First-principles data

r2SCAN+U run on CsPu3F10 (cesium plutonium fluoride) (space group C2/m, No. 12) finished: principal component of the electric field gradient at the cesium site = -0.43 ×10²¹ V/m², quadrupole asymmetry parameter for cesium = 0.82, abs(CQ) for Cs = 0.035 MHz, highest Cs NQR frequency = 0.007 MHz
DFT (PBEsol) run on AlBP2 (space group Pmn2_1, No. 31) finished: volume = 15.5 A^3/atom